{"formula": "cubic NbLi₃S₄", "sg": "P4̄3m", "xc": "r2SCAN", "max. principal κ_L (300 K, BTE, r2SCAN) [W/(m K)]": 2.21}
{"formula": "half-Heusler PtYSb", "xc": "r2SCAN", "max. principal κ_L (300 K, BTE, r2SCAN) [W/(m K)]": 4.18}
{"formula": "orthorhombic ordered ZnSe₀.₂₅S₀.₇₅", "sg": "Pmm2", "case": "temperature: 300", "xc": "r²SCAN+rVV10", "max. principal κ_L (300 K, BTE, r2SCAN) [W/(m K)]": 21.66, "isotopically pure average lattice thermal conductivity at 300 K (r2SCAN, BTE) [W/(m K)]": 22.09, "r2SCAN BTE 4ph share of heat-carrying phonon scattering at T = 300 K [%]": 15.0, "Λ at κ_cum/κ_L = 0.5 (r2SCAN phonon BTE, 300 K) [nm]": 251.9, "phononic thermal conductivity κ_ph parallel to the crystallographic a axis at 300 K from the BTE at the r2SCAN level [W/(m K)]": 21.66, "r2SCAN lattice thermal conductivity κ_L in the b direction at 300 K from the phonon Boltzmann equation [W/(m K)]": 20.25}
{"formula": "orthorhombic Ga₂Pb₂S₅", "sg": "Pna2₁", "xc": "r2SCAN", "max. principal κ_L (300 K, BTE, r2SCAN) [W/(m K)]": 1.08}